We ran PET-OMAD-S (machine-learned potential) on Cd5ZnSeS3Te2 (Cm) (-1% (010) biaxial strain) and found that its minimum optical phonon frequency ω_min at the Γ point (imaginary modes negative) is 24.97 cm^-1.

When ordered In0.25Ga0.75P0.5As0.5 (P3m1) (external pressure of 1 GPa) is calculated with PET-OMAD-S (machine-learned potential), the minimum optical phonon frequency ω_min at the Γ point (imaginary modes negative) is 42.37 cm^-1.

When Ta10ZrV (C2/m) is calculated with PBEsol, the minimum optical phonon frequency ω_min at the Γ point (imaginary modes negative) is 71.86 cm^-1.

We ran MACE-MPA-0 (machine-learned potential) on LaZr2Pb (Cmcm) and found that its minimum optical phonon frequency ω_min at the Γ point (imaginary modes negative) is 36.42 cm^-1.

We ran r2SCAN on AgCuAl2Te4 (I-4) and found that its minimum optical phonon frequency ω_min at the Γ point (imaginary modes negative) is 44.63 cm^-1, its orientationally averaged electronic relative permittivity ε_r,∞ is 8.159 and its directionally averaged long-wavelength refractive index is 2.856.

We ran PET-OMAD-S (machine-learned potential) on In2HfZn3 (P4/mmm) and found that its minimum optical phonon frequency ω_min at the Γ point (imaginary modes negative) is 52.43 cm^-1.

We ran r2SCAN on ScGa4AlSb6 (P3m1) and found that its minimum optical phonon frequency ω_min at the Γ point (imaginary modes negative) is 18.00 cm^-1.

We ran r2SCAN on Al4NSb3 (I-42m) (+4.5% strain applied along the [110] axis) and found that its minimum optical phonon frequency ω_min at the Γ point (imaginary modes negative) is 91.30 cm^-1.